Simulation summary

At the DFT (r2SCAN) level, Li6WN4 in P42/nmc shows a volume of the conventional unit cell of 215.8 Å³ and a number of atoms in the cell of 22.

According to DFT (PBEsol), Mg3Er in Fm-3m has a cell volume of 388.4 Å³, a number of formula units Z of 4 and a volume per atom of 24.28 Å³.

According to MACE-MPA-0 (machine-learned potential), tetragonal Sr$_{2}$PtSO$_{6}$ in I4/m has a cell volume V (Z = 2) of 254.5 Å³ and a volume per atom of 12.73 Å³.

At the DFT (r2SCAN) level, orthorhombic Sr$_{2}$Al$_{2}$O$_{5}$ in Ima2 shows a cell volume (36 atoms) of 447.1 Å³ and a volume per atom of 12.42 Å³.

According to DFT (PBE), monoclinic Sr$_{2}$Zn$_{2}$As$_{3}$ in C2/m has a cell volume of 685.4 Å³ and a number of formula units Z of 4.

According to r²SCAN+D3(BJ), rhombohedral CaZnAsCl in R$\bar{3}$m has a cell volume V (hexagonal axes, Z = 6) of 550.0 Å³ and a volume per atom of 22.92 Å³.

At the hybrid DFT (HSE06) level, Rb2N3I in P4/mbm shows a unit cell volume (Z = 2) of 328.4 Å³.

At the DFT (PBEsol) level, Zr2VC in P63/mmc shows a unit cell volume of 127.3 Å³ and a number of atoms in the cell of 8.

At the DFT (r2SCAN) level, monoclinic Zr$_{4}$Pt$_{4}$SnGeSi$_{2}$ in Pm shows a cell volume V of 237.6 Å³ and a number of atoms in the cell of 12.

At the DFT (LDA) level, monoclinic TaMo$_{5}$N$_{6}$ in C2/m shows a cell volume of 235.3 Å³, a number of atoms in the cell of 24 and a volume per atom of 9.805 Å³.

According to HISS, orthorhombic Sc$_{4}$SnSe$_{3}$ in Cmmm has a cell volume (Z = 2) of 343.3 Å³.

At the MACE-MPA-0 (machine-learned potential) level, Sr2Cu2HfSe5 in C2/m shows a unit cell volume (Z = 2) of 478.1 Å³.

At the r²SCAN+D3(BJ)-ATM+SOC level, rhombohedral SnTeHBr in R3m shows a cell volume (hexagonal axes) of 281.3 Å³ and a number of formula units Z of 3.

According to DFT (PBEsol), triclinic CdHg$_{4}$SeS$_{4}$ in P1 has a cell volume V of 260.3 Å³ and a number of atoms in the cell of 10.

According to MS1, orthorhombic TaNb in Pmm2 has a volume of the conventional unit cell of 141.6 Å³ and a number of atoms in the cell of 8.

According to PET-OMat-S (machine-learned potential), monoclinic Ti$_{2}$WCo$_{3}$AlGe$_{2}$ in Pm has a unit cell volume (9 atoms) of 123.6 Å³.